Computed values

NiMgAs (space group F-43m) | PET-OMat-S (machine-learned potential) | unit cell volume (Z = 4): 193.9 Å³
zinc-blende GaP (space group F4̄3m) | PBEsol | unit cell volume: 165.0 Å³ | number of atoms in the cell: 8
NpPtMg₂O₈ (space group Cmmm) | r²SCAN | unit cell volume (24 atoms): 279.1 Å³
RhLaGe₃ (space group I4mm) | PBEsol | unit cell volume (10 atoms): 194.4 Å³
C₉H₃BrOS₂ (space group P1̄) | r2SCAN+rVV10 | unit cell volume (Z = 4): 858.9 Å³ | volume per atom: 13.42 Å³
Nb3VCr2Co2 (space group Cmcm) | r2SCAN+rVV10 | unit cell volume: 435.3 Å³ | number of formula units Z: 4
AgBa₂B₂S₆ (space group C2/m) | MACE-MPA-0 (machine-learned potential) | unit cell volume: 533.9 Å³ | number of formula units Z: 2
Sn₃In₃Pd₄ (space group P1̄) | r²SCAN | unit cell volume (Z = 2): 409.8 Å³
TiWO₄ (space group Cmmm) | PBE | unit cell volume (12 atoms): 132.1 Å³ | volume per atom: 11.01 Å³
Co₉MoTa₂ (space group R3m) | LDA | unit cell volume (hexagonal axes, Z = 3): 398.2 Å³
Mn₃S₂Se (space group P6₃mc) | r²SCAN | unit cell volume (Z = 2): 283.3 Å³
SnNiN₂ (space group I4̄2d) | PBEsol | unit cell volume (Z = 4): 201.5 Å³
WS₃ (space group Imma) | PET-MAD-S 1.6 (machine-learned potential) | unit cell volume: 303.7 Å³ | number of atoms in the cell: 16 | volume per atom: 18.98 Å³
MgSrGe (space group Pnma) | PET-OMAD-S (machine-learned potential) | unit cell volume: 301.4 Å³ | number of formula units Z: 4
Ba3Ga2Ge2 (space group Immm) | MACE-MPA-0 (machine-learned potential) | unit cell volume: 438.7 Å³ | number of atoms in the cell: 14 | volume per atom: 31.33 Å³
SnHgAg₂Se₂S₂ (space group C2) | r2SCAN+rVV10 | unit cell volume: 414.6 Å³ | number of atoms in the cell: 16 | volume per atom: 25.91 Å³
RuNaRb₂Br₆ (space group C2/m) | r2SCAN+rVV10 | unit cell volume (Z = 2): 616.4 Å³ | volume per atom: 30.82 Å³
Ni₂P (space group P6̄2m) | PBEsol | unit cell volume: 96.95 Å³ | number of formula units Z: 3
Pb2LaNbO6 (space group P4/mmm) | WC | unit cell volume (Z = 1): 159.7 Å³
GaNb₃ (space group Pm3̄m) | PET-OMAD-S (machine-learned potential) | unit cell volume: 67.22 Å³ | number of formula units Z: 1 | volume per atom: 16.81 Å³
ZnMg₃O₄ (space group C2/c) | MACE-MPA-0 (machine-learned potential) | unit cell volume (32 atoms): 312.2 Å³
Sc3Au5 (space group P-62m) | r²SCAN | unit cell volume (Z = 1): 153.6 Å³
TiNa₂F₆ (space group P3̄1m) | PBEsol+U | unit cell volume: 117.0 Å³ | number of formula units Z: 1
AgTl₂K₃Br₆ (space group C2/m) | r2SCAN+rVV10 | unit cell volume (24 atoms): 795.4 Å³